Computed values

Sc8Co2Ru (C2/m, no. 12) by r²SCAN+rVV10 -> calculated density 4.55 g cm⁻³, E_compound − E_competing phases 41 meV per atom, crystal binding energy relative to isolated atoms 4.78 eV atom⁻¹, DOS at the Fermi level 1.05 per eV per atom
NiAl on AlN(000-1) by r²SCAN -> interfacial energy 2.21 J m-2